* RbCaTiF6 (Imma, orthorhombic): HSE06 magnitude of the largest Ti magnetic moment within atomic spheres 0.70 μ_B
* Au2CdGeS4 (I-42m, tetragonal): PET-MAD-S 1.6 (machine-learned potential) volume 23 Å³/atom
* Rb3AgNp2O9 (P-3m1, trigonal): r2SCAN energy above hull (E_hull) 77 meV per atom, cohesive energy per atom 4.89 eV atom⁻¹, mass per unit volume 6.70 g/cm^3, formation energy with SOC -2.310 eV atom⁻¹
* ordered BeGe0.5Si0.5P2 (I-4, tetragonal): r2SCAN magnetic moment per atom 0.0 μ_B/atom